Computed values

## tetragonal TiAuAl2 (P4/mmm)
vdW-DF-cx results
unit cell volume: 62.60 Å³
number of atoms in the cell: 4
volume per atom: 15.65 Å³

## alpha-VIr (Cmmm)
MS2 results
unit cell volume: 107.7 Å³
number of formula units Z: 4

## Ta2Cr (I4/mmm)
PBEsol results
unit cell volume (6 atoms): 92.93 Å³

## hexagonal GdNiAs (P63/mmc)
PBEsol+U results
unit cell volume (Z = 2): 109.0 Å³
volume per atom: 18.16 Å³

## monoclinic La2O(CN2)2 (C2/c)
r2SCAN+rVV10 results
unit cell volume: 494.3 Å³
number of atoms in the cell: 36
volume per atom: 13.73 Å³

## Cs2KI3 (P-3m1)
HSE06 results
unit cell volume: 328.1 Å³
number of atoms in the cell: 6
volume per atom: 54.68 Å³

## tetragonal La2WO5 (P42/m)
r²SCAN results
unit cell volume: 489.0 Å³
number of formula units Z: 4
volume per atom: 15.28 Å³

## rhombohedral CsMn2PuBr8 (R-3)
r2SCAN+U+rVV10 results
unit cell volume (hexagonal axes): 1213 Å³
number of formula units Z: 3

## hexagonal Sr2NiIr3 (P63/mmc)
r²SCAN results
unit cell volume: 223.9 Å³
number of atoms in the cell: 12

## rhombohedral V3Re3OsSi (R-3m)
r²SCAN results
unit cell volume (hexagonal axes, Z = 3): 323.8 Å³

## Hf2TiZnN (P4/mmm)
r²SCAN results
unit cell volume (Z = 1): 78.40 Å³
volume per atom: 15.68 Å³

## rhombohedral YAlO3 (R-3)
PET-OMAD-S (machine-learned potential) results
unit cell volume (hexagonal axes, Z = 6): 335.9 Å³
volume per atom: 11.20 Å³

## Th2Zn17-type Sm2Zn17
PBE results
unit cell volume (hexagonal axes, 57 atoms): 929.1 Å³
volume per atom: 16.30 Å³

## Sr6CuNi4O15 (C2)
r²SCAN results
unit cell volume: 646.9 Å³
number of formula units Z: 2

## rhombohedral LiScSeTe (R3m)
r²SCAN results
unit cell volume (hexagonal axes, 12 atoms): 279.1 Å³
volume per atom: 23.26 Å³

## LiNbO3-type ZnSnO3 (R3c)
r2SCAN+D3(BJ)-ATM results
unit cell volume (hexagonal axes, Z = 6): 335.4 Å³